We ran r2SCAN on AlInSr (No. 62) and found that its magnetic moment is 0.00 μB/formula unit.
When Dy₂PbPd₂ (No. 127) is calculated with r2SCAN (remark: 4f moments left out), the magnetic moment is 0.00 μB/formula unit.